Task: estimate the r2SCAN result for MgZnTiO₄ [P4₁22].
Answer: unit cell volume (28 atoms) 297.9 Å³

Task: estimate the PBE result for ZrSiO4 [Pmma].
Answer: unit-cell volume (Z = 2) 281.3 Å³

Task: estimate the WC result for TaPd₂Zn [P4/mmm].
Answer: unit cell volume 59.44 Å³, number of atoms in the cell 4 and volume per atom 14.86 Å³

Q: What does r2SCAN give for NiAl₂S₃ [Cmc2₁]?
A: The volume of the unit cell (Z = 4) is 422.9 Å³.

Q: What does PBEsol give for In3Al2P3N2 [R3m]?
A: The unit-cell volume (hexagonal axes, Z = 3) is 571.4 Å³.

Q: What does SevenNet-l3i5 (machine-learned potential) give for TiRuPtCu [Pmmm] (remark: doubtful: it relaxed to a cell whose proportions differ from the given one's by over 8%)?
A: The unit cell volume (Z = 1) is 57.25 Å³.

Task: estimate the r2SCAN result for HfZrO₄ [P4̄m2].
Answer: cell volume V 67.20 Å³, number of atoms in the cell 6 and volume per atom 11.20 Å³

Q: What does PBE0 give for kagome metal CsTi₃Bi₅?
A: The unit cell volume (9 atoms) is 283.3 Å³ and the volume per atom is 31.48 Å³.

Task: estimate the r2SCAN result for PdCoNiSi6 [Imm2].
Answer: unit cell volume (18 atoms) 245.7 Å³

Task: estimate the PET-OMat-S (machine-learned potential) result for Zn₂STe [I4̄2d].
Answer: unit cell volume (16 atoms) 391.9 Å³

Q: What does GFN1-xTB (tight binding) give for Sn3Ge7 [I-4m2]?
A: The conventional cell volume is 536.3 Å³, the number of atoms in the cell is 20 and the volume per atom is 26.82 Å³.

Q: What does LDA give for K₄NiPdTe₄ [C2/m]?
A: The cell volume (Z = 2) is 579.8 Å³ and the volume per atom is 28.99 Å³.